Crystal  Symmetry  Theory  Remark  Pugh's ductility index (B/G)  Compressional wave velocity [km s⁻¹]  Shear-wave speed cs [km s⁻¹]  Average speed of sound [km s⁻¹]  θD [K]  κL,min [W/(m K)]
VCr3Al  #8  DFT (r2SCAN)  metallic, and in good metals electrons carry most of the heat  1.13  6.56  4.18  4.60  576  1.5
Mg3NiRh2In3  P-62m  DFT (r2SCAN)  metallic, and in good metals electrons carry most of the heat  2.58  4.55  2.30  2.58  296  0.76
RhZn8  I4/mmm  DFT (r2SCAN)  metallic, and in good metals electrons carry most of the heat  3.26  4.41  2.06  2.32  288  0.83
ZrPd4Pt3  Immm  DFT (r2SCAN)  metallic, and in good metals electrons carry most of the heat  2.67  4.59  2.29  2.57  306  0.82
Pd4Sn3Ge  #6  DFT (r2SCAN)  metallic, and in good metals electrons carry most of the heat  2.90  4.19  2.04  2.29  257  0.65
CoSeO4·5H2O  #2  r2SCAN+U+rVV10  -  2.26  4.85  2.56  2.86  413  1.3
Pd4PtCu7  P-3m1  DFT (r2SCAN)  metallic, and in good metals electrons carry most of the heat  2.73  4.87  2.42  2.71  342  0.97
Zr8C3ON4  #166  DFT (r2SCAN)  metallic, and in good metals electrons carry most of the heat  1.48  8.13  4.84  5.36  689  1.8
Ca3Au2Zn4  #12  DFT (r2SCAN)  metallic, and in good metals electrons carry most of the heat  2.71  3.47  1.72  1.94  206  0.49
C20H38N2O8  #2  r2SCAN+rVV10  -  2.05  3.96  2.15  2.40  362  1.2
MgCoP2O7  #2  r2SCAN+U  -  1.97  7.42  4.08  4.55  611  1.8
Ti3RuO8  #71  DFT (r2SCAN)  -  2.21  8.89  4.72  5.28  718  2.1
Mo2TeSeS2  #156  r2SCAN+rVV10  metallic, and in good metals electrons carry most of the heat  1.52  3.96  2.34  2.59  283  0.64
WMo4Al  #12  DFT (r2SCAN)  metallic, and in good metals electrons carry most of the heat  2.08  6.13  3.32  3.70  442  1.1
BaAl4Se7  #7  r2SCAN+rVV10  -  1.99  3.74  2.05  2.28  229  0.49
hexagonal Nd(OH)3  -  DFT (r2SCAN)  -  2.73  4.72  2.34  2.63  369  1.2
Sc4PdAl3  P4/mmm  DFT (r2SCAN)  metallic, and in good metals electrons carry most of the heat  2.03  6.07  3.31  3.69  413  1.0
Zr4MoZn3  #123  DFT (r2SCAN)  metallic, and in good metals electrons carry most of the heat  2.60  4.94  2.49  2.79  314  0.79
NiAlIO6  #102  DFT (r2SCAN)  -  1.81  7.85  4.43  4.93  680  2.0
Ba13Au2  P-1  DFT (r2SCAN)  metallic, and in good metals electrons carry most of the heat  1.88  1.98  1.10  1.23  93  0.15
BaMo3Se3  #176  DFT (r2SCAN)  metallic, and in good metals electrons carry most of the heat  1.84  3.88  2.18  2.42  255  0.57
RuPO4  #63  DFT (r2SCAN)  -  2.17  6.64  3.55  3.96  532  1.6
Ba4Ge5Si2  #10  DFT (r2SCAN)  metallic, and in good metals electrons carry most of the heat  1.47  4.03  2.41  2.67  261  0.53
TlHgAsS3  Cmce  r2SCAN+rVV10  -  2.44  2.63  1.36  1.52  154  0.35